Within r2SCAN+rVV10 shifted to the HSE06 gap, Ga2Mg3Se6 (space group R3) is found to have an ordinary-ray index of refraction at a wavelength of 589 nm of 2.46 and a n (E ∥ c, λ = 589 nm) of 2.43.
SnP2S6 (space group R3) was studied in r2SCAN+rVV10 shifted to the HSE06 gap, where its ordinary-ray index of refraction at a wavelength of 589 nm equals 2.88 and its n (E ∥ c, λ = 589 nm) equals 2.52.
TlNaSiO4 (space group Pnma) was studied in r2SCAN shifted to the HSE06 gap, where its refractive index at 589 nm for light polarized along a equals 1.93, its refractive index at 589 nm for light polarized along b equals 1.94 and its n (E ∥ c, λ = 589 nm) equals 1.85.
Within r2SCAN shifted to the HSE06 gap, GeNb2O6 (space group R3m) is found to have an ordinary-ray index of refraction at a wavelength of 589 nm of 2.33 and a n (E ∥ c, λ = 589 nm) of 2.42.
Within r2SCAN+rVV10 shifted to the HSE06 gap, UAg2LiCl8 (space group P2/m) is found to have a refractive index at 589 nm for light polarized at 46° to a of 2.42, a refractive index at 589 nm at 42° to the c axis of 2.47 and a refractive index at 589 nm for light polarized along b of 2.50.
Within r2SCAN shifted to the HSE06 gap, RhAg2KF6 (space group R-3) is found to have an ordinary-ray index of refraction at a wavelength of 589 nm of 1.68 and a n (E ∥ c, λ = 589 nm) of 1.66.
Within r2SCAN+rVV10 shifted to the HSE06 gap, AgGa5Te8 (space group P-42m) is found to have an ordinary-ray index of refraction at a wavelength of 589 nm of 3.31 and a n (E ∥ c, λ = 589 nm) of 3.68.
Pb2TeI2 (space group P-3m1) was studied in r2SCAN shifted to the HSE06 gap+SOC, where its ordinary-ray index of refraction at a wavelength of 589 nm equals 4.79 and its n (E ∥ c, λ = 589 nm) equals 4.39.
Within r2SCAN+rVV10 shifted to the HSE06 gap, C8H5ClO3 (space group P21/c) is found to have a refractive index at 589 nm for light polarized along b of 1.79, a n (λ = 589 nm, E nearly ⊥ ab) of 2.04 and a refractive index at 589 nm for light polarized at 4° to a of 2.08.
C15H12Cl2N2O3 (space group Cc) was studied in r2SCAN+rVV10 shifted to the HSE06 gap, where its refractive index at 589 nm for light polarized at 16° to a equals 1.61, its refractive index at 589 nm at 21° to the c axis equals 2.00 and its refractive index at 589 nm for light polarized along b equals 2.27.
PuI4 (space group P-1) was studied in r2SCAN+rVV10 shifted to the HSE06 gap, where its refractive index at 589 nm for light polarized at 22° to a equals 1.87, its refractive index for 589 nm light polarised at an angle of 39° to the b-axis equals 2.01 and its refractive index at 589 nm at 50° to the c axis equals 2.15.
WGdO4I (space group C2/m) was studied in r2SCAN shifted to the HSE06 gap, where its refractive index at 589 nm for light polarized along b equals 2.02, its refractive index at 589 nm at 22° to the c axis equals 2.19 and its refractive index at 589 nm for light polarized at 39° to a equals 2.24.